DFT results

Compound & Space group & System & Theory & Remark & Result \\
\hline
CaInBr$_{3}$ & Cmcm & hole carriers & HSE06 + SOC & - & thermoelectric power (TEP) at 600 K with doping of 1e+18 per cubic centimetre 646 uV/K; thermoelectric power (TEP) at 600 K with doping of 1e+19 per cubic centimetre 449 uV/K; thermoelectric power (TEP) at 600 K with doping of 1e+20 per cubic centimetre 257 uV/K; thermoelectric power (TEP) at 600 K with doping of 1e+21 per cubic centimetre 99 uV/K \\
BaBi2O4 & C2/m & Cl on O's site, site 4i at 0.34 0 0.58, in the growth that favours it most & r2SCAN+rVV10 with HSE06 band edges & further charges may be stable & formation energy with the Fermi level at midgap 0.97 eV \\
Ba$_{2}$Pd$_{4}$Zn$_{3}$Ga & P-4m2 & - & r2SCAN & - & interband ε$_{2}$ at 0.5 eV 87; interband ε$_{2}$ at 0.75 eV 48; interband ε$_{2}$ at 1 eV 34; interband ε$_{2}$ at 1.25 eV 26; interband ε$_{2}$ at 1.5 eV 21; interband ε$_{2}$ at 2 eV 14 \\
BaCaIr$_{3}$Rh & R-3m & - & LAK & doubtful: it includes the strain energy of another functional's geometry & formation enthalpy -0.29 eV per atom \\
CaGaAlSe4 & P4/nbm & - & r2SCAN+rVV10 & - & V$_{zz}$(Se) -16.6 ×10²¹ V/m²; electric field gradient asymmetry η at the selenium nucleus 0.71 \\
LiMgPt & F-43m & - & r2SCAN & - & mass density 6.73 g cm⁻³; energy relative to the most stable decomposition products 246 meV/atom; cohesive energy (E$_{coh}$) 3.42 eV per atom; N(E$_{F}$) 0.49 per eV per atom \\
CsCl-type rhodium aluminide & - & +2% biaxial strain in the (111) plane, other dimensions held & HSE06 & - & wavenumber of the lowest-lying optical phonon at the Brillouin zone centre (negative if imaginary) 248.5 cm-1 \\
Pb$_{2}$SnI$_{6}$ & R-3m & - & rVV10 & - & formation enthalpy -0.96 eV per atom \\
Ca$_{5}$Sn$_{2}$As$_{6}$ & Pbam & As$_\text{Sn}$ & r2SCAN+rVV10 with HSE06 band edges & - & ZPL position for hole capture by a center of charge -1 0.50 eV; Franck–Condon relaxation energy on hole trapping by the -1 charge state 0.20 eV; avg. phonon energy (h⁺ capture at q = -1) 20 meV; S (Huang–Rhys, lower bound) for h⁺ capture at q = -1 9.8; classical activation energy for non-radiative capture of a hole by the defect with charge -1 0.11 eV; emission peak energy for radiative hole capture in charge state -1 0.30 eV \\
Mo$_{2}$Se$_{3}$S & P3m1 & H$_\text{i}$ & HSE06 & - & donor level (+/0) above E$_{v}$ 1.00 eV; donor level (+/0) below E$_{c}$ 0.22 eV \\
SrCu$_{7}$O$_{12}$ & Im-3 & - & r2SCAN & - & volume dependence of the magnetic moment, ∂ln m/∂ln V 1.41; bulk modulus B 192 GPa \\
In0.1875Al0.8125Sb/In0.0625Al0.9375Sb on In0.0625Al0.9375Sb(001) & - & - & HSE06 + SOC & - & conduction-band edge of In$_{0.0625}$Al$_{0.9375}$Sb above that of In$_{0.1875}$Al$_{0.8125}$Sb -0.001 eV; valence-band edge of In$_{0.1875}$Al$_{0.8125}$Sb above that of In$_{0.0625}$Al$_{0.9375}$Sb 0.086 eV; theoretical E$_{g}$(In$_{0.1875}$Al$_{0.8125}$Sb) 1.432 eV; theoretical E$_{g}$(In$_{0.0625}$Al$_{0.9375}$Sb) 1.517 eV \\